First-principles data

HSE run on InMgZr2 (I4/mmm, No. 139) finished: volume of the conventional unit cell (Z = 2) = 173.9 Å³
vdW-DF2 run on AuLaOS (Cmme, No. 67) finished: volume of the conventional unit cell (Z = 4) = 341.1 Å³, volume per atom = 21.32 Å³